DFT results

formula, symmetry, theory, result
MnTiBa2Se6, P-3m1, LAK, volume of the conventional unit cell 273.3 Å³; number of formula units Z 1
ZrSr6O8, Fm-3m, SevenNet-0 (machine-learned potential), volume of the unit cell (60 atoms) 1067 Å³
ordered AgIn0.5Al0.5Te2, I-4, r²SCAN+rVV10, cell volume 509.0 Å³; number of atoms in the cell 16
Cd4SSe3, P-4m2, PET-OMAD-S (machine-learned potential), conventional cell volume 218.0 Å³; number of formula units Z 1; volume per atom 27.25 Å³
WGe2, I4/mmm, DFT (PBEsol), unit cell volume (Z = 2) 89.58 Å³
ZnAlCrO4, Imma, r²SCAN+U, cell volume 276.4 Å³; number of atoms in the cell 28
MgCa6Sr12, R-3, r2SCAN meta-GGA, "cell volume (hexagonal axes, Z = 3) 2926 Å³"
EuH2, Pnma, DFT (PBEsol), unit cell volume 148.5 Å³; number of atoms in the cell 12; volume per atom 12.38 Å³
SrSbO2Br, P21/m, MACE-MPA-0 (machine-learned potential), cell volume V (10 atoms) 228.7 Å³
Cu2V3Ta, C2/m, DFT (PBEsol), volume of the conventional unit cell 318.6 Å³; number of atoms in the cell 24
PdCuNiCo, Pmm2, EAM (force field), cell volume V (8 atoms) 98.81 Å³
Cd4S3O, P-43m, r2SCAN meta-GGA, cell volume V 183.3 Å³; number of atoms in the cell 8; volume per atom 22.91 Å³